Computed values

SrZrSi₂O₇ (space group P2₁/c), 600 K
functional: r²SCAN
median mean free path (MFP) of heat-conducting phonons: 19 nm
median group velocity of heat-carrying phonons: 3.2 km s⁻¹
κ-weighted median phonon relaxation time: 4.8 ps